Q: What does DFT-r2SCAN give for monoclinic Pd4Pt2Sn (C2/m, No. 12)?
A: The electrons per atom (filled shells, Pd 4d) is 9.3, the band centre from the Fermi level (filled shells, Pd 4d) is -2.80 eV, the electrons per atom (filled shells, Pt 5d) is 9.0, the band centre from the Fermi level (filled shells, Pt 5d) is -3.01 eV, the electrons per atom (filled shells, Sn 5s) is 1.3 and the band centre from the Fermi level (filled shells, Sn 5s) is -8.40 eV.